[r2SCAN+rVV10] In3CdNa3Cl8 (No. 166): conventional cell volume (hexagonal axes) = 1224 Å³, number of atoms in the cell = 45
[DFT (PBEsol)] RhNi5Cu6 (P2/m): unit cell volume (Z = 1) = 133.4 Å³
[r2SCAN+rVV10] SnZnLi2Se4 (No. 7): volume of the conventional unit cell (Z = 2) = 390.9 Å³, volume per atom = 24.43 Å³
[MACE-MPA-0 (machine-learned potential)] Zn5Pt3 (No. 65): conventional cell volume (Z = 2) = 232.8 Å³